First-principles data

r²SCAN+U and HSE06 run on MoLaO₄ in Cmcm, orthorhombic finished: strongest infrared line = 316 cm-1, strongest infrared line's intensity = 2590 km/mol, total infrared intensity = 6860 km/mol, highest polar longitudinal frequency = 903 cm-1
r²SCAN+rVV10 and r²SCAN run on BeAg₂SiTe₄ in I4̄, tetragonal finished: strongest infrared line = 438 cm-1, strongest infrared line's intensity = 671 km/mol, total infrared intensity = 1727 km/mol, highest polar longitudinal frequency = 448 cm-1
r²SCAN run on stillwellite-type BaBPO₅ finished: strongest infrared line = 933 cm-1, strongest infrared line's intensity = 1793 km/mol, total infrared intensity = 6312 km/mol, highest polar longitudinal frequency = 1249 cm-1
r²SCAN run on MgZrF6 in Fm-3m finished: strongest infrared line = 532 cm-1, strongest infrared line's intensity = 1936 km/mol, total infrared intensity = 2906 km/mol, highest polar longitudinal frequency = 665 cm-1